{"compound": "monoclinic ordered Ba2C2Br0.5Cl0.5", "space_group": "C2", "method": "SCAN", "remark": "doubtful: the average over energy may be far from the value at the Fermi level itself, and can even change the other way", "near-Fermi-level density of states (DOS, window half-width ≈ 0.4 eV) [states/eV per atom]": 0.364}
{"compound": "beta-YPS", "method": "DFT (r2SCAN)", "hole Fröhlich polaron binding energy [meV]": 400, "large-polaron binding energy for electrons [meV]": 163}
{"compound": "MgNi3F8", "space_group": "R-3m", "system": "at 600 K", "method": "r²SCAN+U+rVV10", "lattice thermal conductivity (kL) [W m⁻¹ K⁻¹]": 6.1, "isotopically pure κph [W m⁻¹ K⁻¹]": 6.1, "lattice thermal conductivity including grain-boundary scattering (100 nm grains) [W m⁻¹ K⁻¹]": 5.2, "phononic thermal diffusivity [mm²/s]": 1.7, "heat capacity at constant volume (Cv) [MJ/(m³ K)]": 3.52, "specific-heat-weighted anharmonic phonon linewidth in percent of frequency": 3.6}
{"compound": "tetragonal La4Ir2Ge", "space_group": "I-42d", "method": "DFT (r2SCAN)", "bare Drude plasma energy [eV]": 1.51, "minimum unscreened ħω_p over polarizations [eV]": 1.32, "lowest plasmon energy [eV]": 11.00, "solar absorptance αs (opaque) [%]": 46, "visible light transmission (VLT) through a 10 nm film [%]": 19, "bandwidth of hyperbolic dispersion [eV]": 0.00}
{"compound": "monoclinic ordered LuI0.5Br2.5", "space_group": "C2", "method": "hybrid DFT (HSE06)", "calculated electronic band gap [eV]": 4.5}
{"compound": "orthorhombic Mg3Pd2Sn", "space_group": "Cmmm", "method": "DFT (r2SCAN)", "ρλ along the worst axis [×10⁻¹⁶ Ω m²]": 29.6}
{"compound": "α-InCl", "space_group": "P213", "system": "on the r2SCAN+rVV10 structure", "method": "hybrid DFT (HSE06)", "calculated electronic band gap [eV]": 2.6}
{"compound": "tetragonal Ta3Ga2(100) surface", "space_group": "P4/mbm", "method": "DFT (r2SCAN)", "E_vac − EF [eV]": 4.1}
{"compound": "CrMnCoSi", "space_group": "F-43m", "method": "DFT (r2SCAN)", "Cr 3d electron count per atom (filled states)": 5.1, "occupied Cr 3d band center relative to the Fermi level [eV]": -2.42, "Mn 3d electron count per atom (filled states)": 6.0, "occupied Mn 3d band center relative to the Fermi level [eV]": -2.36, "Co 3d electron count per atom (filled states)": 7.9, "occupied Co 3d band center relative to the Fermi level [eV]": -2.50}
{"compound": "ternesite (calcium silicosulfate)", "method": "r²SCAN+U ΔSCF, scaled to measurement", "estimated position of the lowest-energy 4f–5d absorption of trivalent cerium [eV]": 3.62}
{"compound": "rhombohedral Na4Er3InO8", "space_group": "R-3m", "method": "DFT (r2SCAN)", "effective mass of electrons [mₑ]": 0.38}
{"compound": "tetragonal ScFe4Sn6", "space_group": "I-42m", "method": "r²SCAN with spin–orbit coupling", "mL(Sc) with spins along the c direction [μ_B]": 0.000}